Simulation summary

LaCr2Al20 in Fd-3m was studied in DFT (r2SCAN), where its permittivity at 633 nm (ε1) equals -18 and its permittivity at 633 nm (ε2) equals 30. YCuPb in P63mc was studied in DFT (r2SCAN), where its permittivity at 633 nm (ε1) equals 9.4 and its permittivity at 633 nm (ε2) equals 37. Sr2IrP in Amm2 was studied in r²SCAN+rVV10, where its permittivity at 633 nm (ε1) equals 9.5 and its permittivity at 633 nm (ε2) equals 11. Within DFT (r2SCAN), MgHf3N4 in Pm-3m is found to have a permittivity at 633 nm (ε1) of -2.8 and a permittivity at 633 nm (ε2) of 3.1. Rh2AuBe3 in P4/mmm was studied in DFT (r2SCAN), where its permittivity at 633 nm (ε1) equals -1.7 and its permittivity at 633 nm (ε2) equals 18. Within DFT (r2SCAN), La2InAl5 in Amm2 is found to have a permittivity at 633 nm (ε1) of -7.7 and a permittivity at 633 nm (ε2) of 30. Zr2Ir3Ge in R-3m was studied in DFT (r2SCAN), where its permittivity at 633 nm (ε1) equals 0.92 and its permittivity at 633 nm (ε2) equals 22. Y6Rh2Ga in Immm was studied in DFT (r2SCAN), where its permittivity at 633 nm (ε1) equals -1.1 and its permittivity at 633 nm (ε2) equals 19. Sc2In in P-62m was studied in DFT (r2SCAN), where its permittivity at 633 nm (ε1) equals -2.1 and its permittivity at 633 nm (ε2) equals 15. Within r²SCAN+rVV10, Mg6RhBi2 in Immm is found to have a permittivity at 633 nm (ε1) of 10 and a permittivity at 633 nm (ε2) of 9.7. Within DFT (r2SCAN), ScZn11 in I41/amd is found to have a permittivity at 633 nm (ε1) of 1.1 and a permittivity at 633 nm (ε2) of 47. Cu3Te4 in C2/m was studied in DFT (r2SCAN), where its permittivity at 633 nm (ε1) equals -16 and its permittivity at 633 nm (ε2) equals 7.8. Within DFT (r2SCAN), Y2TiPt3Ga4 in P-4m2 is found to have a permittivity at 633 nm (ε1) of -4.8 and a permittivity at 633 nm (ε2) of 17. Within DFT (r2SCAN), HoCu4Au in F-43m is found to have a permittivity at 633 nm (ε1) of 4.5 and a permittivity at 633 nm (ε2) of 11. Within DFT (r2SCAN), YCo3Si2 in P6/mmm is found to have a permittivity at 633 nm (ε1) of -2.9 and a permittivity at 633 nm (ε2) of 14. Within DFT (r2SCAN), Li2Pd in P6/mmm is found to have a permittivity at 633 nm (ε1) of 0.13 and a permittivity at 633 nm (ε2) of 15. Within DFT (r2SCAN), NdCo2B2 in I4/mmm is found to have a permittivity at 633 nm (ε1) of 2.3 and a permittivity at 633 nm (ε2) of 18. hexagonal TbPdAl was studied in DFT (r2SCAN), where its permittivity at 633 nm (ε1) equals -1.4 and its permittivity at 633 nm (ε2) equals 16. Within DFT (r2SCAN), Pd3GaSn2 in Cmcm is found to have a permittivity at 633 nm (ε1) of -10 and a permittivity at 633 nm (ε2) of 12. BaCuGe in P-6m2 was studied in DFT (r2SCAN), where its permittivity at 633 nm (ε1) equals -7.2 and its permittivity at 633 nm (ε2) equals 8.8. Y4Sn2N in I4/mmm was studied in DFT (r2SCAN), where its permittivity at 633 nm (ε1) equals 6.6 and its permittivity at 633 nm (ε2) equals 17. Within DFT (r2SCAN), VCoPdPt in I-4m2 is found to have a permittivity at 633 nm (ε1) of -4.7 and a permittivity at 633 nm (ε2) of 33. Within DFT (r2SCAN), MoNiRhPt in I-4m2 is found to have a permittivity at 633 nm (ε1) of 13 and a permittivity at 633 nm (ε2) of 44. Within DFT (r2SCAN), Mg4Rh7Ge6 in Im-3m is found to have a permittivity at 633 nm (ε1) of 4.6 and a permittivity at 633 nm (ε2) of 23.